DFT results

formula & symmetry & case & functional & remark & result \\
\hline
PtAgO2 & P2/m & - & GGA-PBEsol & - & θD^el 263.5 K \\
monoclinic Ca2RhF8 (001) & #12 & film 4.2 angstroms in thickness & GGA-PBEsol & - & E_surf 0.3 J m-2 \\
monoclinic Pd4Ag3Zn2 & #12 & - & r²SCAN & - & maximum ρλ over the transport axes 14.9 ×10⁻¹⁶ Ω m² \\
monoclinic Mn8C3N & #12 & - & PET-OMat-S (machine-learned potential) & - & bulk modulus K 147 GPa \\
orthorhombic Y5Sb4Se & #71 & - & r2SCAN+rVV10 & - & 4p orbital population per Se atom (occupied states) 4.7; Se 4p-band center vs. EF (occupied states) -4.65 eV \\
orthorhombic Y2PdS & #63 & - & r²SCAN & metallic, and in good metals electrons carry most of the heat & B/G ratio 2.11; longitudinal sound velocity 5.02 km s⁻¹; sound velocity vT (shear mode) 2.71 km s⁻¹; average elastic wave velocity vm 3.02 km s⁻¹; Debye temperature TD 321 K; minimum lattice thermal conductivity κ_min 0.74 W/(m K) \\
rhombohedral ScH2Br & #166 & temp. 300 K & r2SCAN+rVV10 & - & median MFP of heat-carrying phonons 20 nm; median phonon group velocity (heat-carrying modes) 2.8 km s⁻¹; median relaxation time of heat-carrying phonons 6.9 ps \\
tetragonal Pd4PtIn5 & #123 & - & r²SCAN & - & real part of the dielectric function at 633 nm -2.6; ε2 at 633 nm 6.7 \\
trigonal KSrInCl6 & #163 & - & HSE & - & computed bandgap 5.3 eV \\
rhombohedral Tl3Dy3HfS8 & #166 & - & HSE & 4f levels left out & computed Eg^dir 1.75 eV; computed electronic band gap Eg with SOC included 1.71 eV; computed minimum direct band gap with spin-orbit coupling 1.71 eV \\
orthorhombic BaIn2Se4 (011) & #70 & top layer 4 Se, then In, from the bulk band edges & r2SCAN+rVV10 & - & valence band maximum below the vacuum level 6.2 eV \\
Ca2YSbO6 & R3 & - & r²SCAN & - & most intense Raman peak 725 cm-1; area % of the strongest Raman peak 32; Raman efficiency of the strongest peak 75 ×10⁻⁹ per cm per sr; Raman scattering efficiency integrated over the whole spectrum 240 ×10⁻⁹ per cm per sr; Tr(ε∞)/3 3.64 \\
tetragonal La2ScAg3Sn4 & #115 & - & r²SCAN & - & average Bader volume of La 25.6 Å³; average Bader volume of Sc 13.3 Å³; average Bader volume of Ag 23.7 Å³; average Bader volume of Sn 29.7 Å³ \\
monoclinic Ba2ZnAsBi & #11 & - & HSE & - & E_f -1.0 eV per atom \\
trigonal Mg2CoCl6 & #162 & - & r2SCAN+U+rVV10 & - & net spin moment 0.0 μB per atom \\
tetragonal Co2Pt2GeSi & #99 & - & r²SCAN & - & average spin moment per Co atom including induced moments 0.89 Bohr magnetons \\
orthorhombic Ge3SeTe2 & #59 & (100) in-plane biaxial strain of -1% & HSE & - & lattice parameter along the a axis 4.163 Å; lattice parameter b 12.29 Å; c 5.952 Å; crystallographic density Dx 6.017 g/cm3; average nearest-neighbor distance ⟨dNN⟩ 2.736 Å; d_min(Ge–first shell) 2.522 Å \\
I4/mmm Pt2Si(112) on Pnma Sb2S3(100) & - & - & r2SCAN+rVV10 & this method failed a lab check: work of separation & separation work 0.79 J m-2 \\
rhombohedral InSbO3 & #148 & - & HSE & - & computed single-layer band gap 4.50 eV \\
monoclinic Pd8SbTe2 & #12 & - & r²SCAN & - & 5s orbital population per Te atom (occupied states) 1.7; Te 5s-band center vs. EF (occupied states) -12.76 eV; 5p orbital population per Te atom (occupied states) 4.0; Te 5p-band center vs. EF (occupied states) -5.07 eV \\
olivine-type NaYGeO4 & - & - & r²SCAN & - & average on-site force constant of Na 61 N/m; average on-site force constant of Y 238 N/m; average on-site force constant of Ge 592 N/m; average on-site force constant of O 227 N/m \\
triclinic Fe17O18 & #2 & - & r2SCAN+U+rVV10 & - & average volume per atom 10 A^3/atom \\
orthorhombic ordered TaGe0.25Sn0.75 & #65 & - & r²SCAN & - & lowest zone-center optical phonon frequency (negative if imaginary) -58.66 cm-1 \\
triclinic C16TeS2 & #2 & - & HSE & - & computed bandgap 0.0 eV \\